First-principles data

With PBEsol+DMFT, we obtain for trigonal NbTa3CN3 [P3m1, #156] an electronic specific-heat coefficient γ of 6.136 mJ/(mol K²). Calculations on amorphous 39.3In2O3–32.6GeO2–19.3ZnO–8.9Al2O3 (mol%) with r2SCAN+rVV10 (remark: a learned potential made the glass) yield a phonon contribution to the entropy at 300 K of 2.48 k_B per atom and a zero-point energy (ZPE) of 68.3 meV/atom.